DFT results

Q: What does r2SCAN give for Ta2MoPt (space group Fm-3m)?
A: The unit cell volume (16 atoms) is 265.9 Å³ and the volume per atom is 16.62 Å³.

Task: estimate the HISS result for CuAl2-type AgIn2.
Answer: volume of the unit cell (12 atoms) 269.1 Å³

Q: What does r2SCAN give for CaYAu2Zn2 (space group C2/m)?
A: The unit cell volume is 257.4 Å³ and the number of formula units Z is 2.

Q: What does PBE+U give for EuAl2Ge2O8 (space group P-3)?
A: The volume of the conventional unit cell (Z = 1) is 196.8 Å³.

Q: What does r2SCAN give for V7Fe17Ga8 (space group I4mm)?
A: The cell volume V is 778.9 Å³ and the number of formula units Z is 2.

Q: What does PBEsol give for ordered ZnS0.6Se0.4 (space group Immm)?
A: The unit cell volume is 335.6 Å³ and the number of atoms in the cell is 20.

Q: What does r2SCAN give for Fe3Ge (space group Fm-3m)?
A: The cell volume V is 190.4 Å³, the number of atoms in the cell is 16 and the volume per atom is 11.90 Å³.

Q: What does PET-MAD-S 1.6+D3(BJ) (machine-learned potential) give for GaAlN2 (space group P3m1)?
A: The volume of the unit cell is 43.21 Å³ and the number of atoms in the cell is 4.

Q: What does r2SCAN give for Nb2Fe (space group Cmmm)?
A: The conventional cell volume is 479.1 Å³ and the number of formula units Z is 10.

Task: estimate the PET-OMat-S (machine-learned potential) result for Co2Pd5AuNi6 (space group C2).
Answer: unit cell volume 366.0 Å³ and number of formula units Z 2

Q: What does PET-MAD-S 1.6 (machine-learned potential) give for Cd2SnSe3S (space group Cm)?
A: The volume of the unit cell (14 atoms) is 407.7 Å³ and the volume per atom is 29.12 Å³.

Q: What does AM05 give for A15-type V3Ge?
A: The unit cell volume is 105.1 Å³, the number of atoms in the cell is 8 and the volume per atom is 13.13 Å³.

Q: What does MACE-MPA-0 (machine-learned potential) give for Cs3PbSb3 (space group Cm)?
A: The conventional cell volume is 662.1 Å³ and the number of formula units Z is 2.

Q: What does PBE give for Ni2Mo3O8 (space group P6_3mc)?
A: The volume of the unit cell (26 atoms) is 287.3 Å³ and the volume per atom is 11.05 Å³.

Task: estimate the r2SCAN result for Mn4Al3GaGe4 (space group I4mm).
Answer: unit-cell volume 357.6 Å³ and number of atoms in the cell 24

Task: estimate the r²SCAN+rVV10 result for Fr3AlCl6 (space group C2/m).
Answer: unit cell volume 1340 Å³ and number of formula units Z 4